Mn2Pd2GaGe in P-3m1 by DFT-r2SCAN -> cell volume (12 atoms) 181.7 Å³
ITe2W in Pmmn, orthorhombic by r²SCAN+rVV10 -> unit cell volume (16 atoms) 475.4 Å³
Al3As2Sb in P3m1, trigonal by DFT-PBE -> volume of the conventional unit cell 154.2 Å³, number of atoms in the cell 6
NiO4Te in P21/c, monoclinic by r²SCAN+U -> unit cell volume (Z = 2) 132.2 Å³
Ga2In5Sb7 in I-4m2, tetragonal by DFT-r2SCAN -> unit-cell volume 933.9 Å³, number of atoms in the cell 28
Zn2InPN4 in Pmn21 by DFT-HSE06 -> unit cell volume 184.2 Å³, number of formula units Z 2, volume per atom 11.51 Å³
calcium plumbate in Pbam, orthorhombic by DFT-PBE -> conventional cell volume (14 atoms) 199.6 Å³
BeGe2P4Sn in I-4, tetragonal by DFT-HSE06 -> volume of the unit cell (16 atoms) 328.0 Å³
Fe3Sn in Pmmn, orthorhombic by DFT-r2SCAN -> unit-cell volume 113.2 Å³, number of formula units Z 2, volume per atom 14.15 Å³
CoCrMn2 in Fm-3m, cubic by MEAM (force field) -> cell volume (16 atoms) 189.0 Å³
CIrS4 in P21/c, monoclinic by DFT-PBEsol -> unit cell volume 210.7 Å³, number of atoms in the cell 12
GaS3Sc4 in Cmmm, orthorhombic by DFT-r2SCAN -> cell volume (Z = 2) 296.8 Å³
BaSr2Mg2Cu2P4 in P-3m1 by DFT-HSE06 -> unit cell volume (11 atoms) 248.5 Å³
β-cristobalite silica in I-42d, tetragonal by DFT-PBEsol -> volume of the conventional unit cell (Z = 4) 184.0 Å³
Bi2Si2Zn in P-1, triclinic by r²SCAN+rVV10 -> conventional cell volume 2022 Å³, number of atoms in the cell 80
CoFeO6Tl2 in R3, rhombohedral by r²SCAN+U -> cell volume V (hexagonal axes) 332.4 Å³, number of formula units Z 3, volume per atom 11.08 Å³
Ag2Pd3PtS6 in P-3m1, trigonal by DFT-PBEsol -> unit-cell volume (12 atoms) 213.2 Å³
Si7Sn3 in I-4m2, tetragonal by DFT-PBEsol -> conventional cell volume 475.5 Å³, number of formula units Z 2
O5SnW in Pm, monoclinic by PET-OMAD-S (machine-learned potential) -> unit-cell volume (7 atoms) 95.48 Å³
Ba3LaO4 in C2/m, monoclinic by DFT-r2SCAN -> unit cell volume 319.0 Å³, number of atoms in the cell 16
Ba2CuTeO6 in Cmc21 by r²SCAN+U -> volume of the unit cell 572.0 Å³, number of formula units Z 4
F6K2ScTl in R3, rhombohedral by PET-MAD-S 1.6+D3(BJ) (machine-learned potential) -> unit cell volume (hexagonal axes, 60 atoms) 1066 Å³, volume per atom 17.77 Å³
F4N2O3Ti3 in Amm2, orthorhombic by DFT-r2SCAN -> unit cell volume 337.7 Å³, number of formula units Z 2
Ge3InN5 in Pc, monoclinic by DFT-r2SCAN -> unit cell volume (Z = 4) 478.1 Å³, volume per atom 13.28 Å³